tetragonal YCoGe (P4/nmm, no. 129)
functional: r²SCAN
net magnetic moment: 0.00 μB/atom

orthorhombic Pr₅As₄Te (Immm, no. 71)
functional: r²SCAN
remark: 4f moments left out
net magnetic moment: 0.00 μB/atom

Cs2PuO2Br4 (P21/c)
functional: r²SCAN+U
net magnetic moment: 0.22 μB/atom

tetragonal BaFeSi₃(100) surface (I4mm, no. 107), thickness t = 6.4 Å
functional: HISS
net magnetic moment: 0.53 μB/atom

orthorhombic trimanganese carbide (Pnma, no. 62)
functional: r²SCAN
remark: the magnetic order is undecided
net magnetic moment: 0.67 μB/atom

GdPdSb, (10-10) film, about 8 Å thick
functional: GGA-PBEsol
net magnetic moment: 2.34 μB/atom

D022 VNi3 (I4/mmm)
functional: HSEsol
net magnetic moment: 0.10 μB/atom

tetragonal Co₄PtNi₄(110) surface (I4/mmm, no. 139), thickness t = 10.6 Å
functional: r²SCAN
net magnetic moment: 1.24 μB/atom

monoclinic SnV₂O₆ (C2/m, no. 12)
functional: r²SCAN
net magnetic moment: 0.22 μB/atom

tetragonal PbAu₂F₈ (I-4, no. 82)
functional: r²SCAN
net magnetic moment: 0.00 μB/atom

spinel zinc manganite
functional: r²SCAN+U
net magnetic moment: 0.00 μB/atom

monoclinic V₄Rh₃Ir₂ (C2/m, no. 12)
functional: r²SCAN
net magnetic moment: 0.00 μB/atom

monoclinic Ca₂ScHfO₆ (P2₁/c, no. 14)
functional: r²SCAN
net magnetic moment: 0.10 μB/atom

orthorhombic K₂EuNb₅O₁₅ (Pbam, no. 55)
functional: r²SCAN
net magnetic moment: 0.26 μB/atom

CsSc8Ge2S8 (P2/m)
functional: r²SCAN
net magnetic moment: 0.00 μB/atom

monoclinic V₂Sn₂S₅Se₃ (Cm, no. 8), 2D slab, 1 monolayer
functional: rVV10
net magnetic moment: 0.11 μB/atom

rhombohedral Hf₂AuAl₃ (R-3m, no. 166)
functional: r²SCAN
net magnetic moment: 0.11 μB/atom

monoclinic Cu₂ZnSiSe₂S₂ (C2, no. 5)
functional: HSE06
net magnetic moment: 0.00 μB/atom

triclinic Na₆PdF₁₂ (P-1, no. 2)
functional: r²SCAN
net magnetic moment: 0.00 μB/atom

NiRhTe (P4/nmm)
functional: r²SCAN+rVV10
net magnetic moment: 0.00 μB/atom

WC-type NbN (P-6m2)
functional: r²SCAN
net magnetic moment: 0.00 μB/atom

monoclinic Ba₂YPuS₆ (P2₁/c, no. 14)
functional: r²SCAN+rVV10
net magnetic moment: 0.00 μB/atom

monoclinic KMnSbSe₃ (P2₁/m, no. 11)
functional: r²SCAN+rVV10
net magnetic moment: 0.00 μB/atom

Rb3Li2PuF9 (P-3m1)
functional: r²SCAN+U
net magnetic moment: 0.27 μB/atom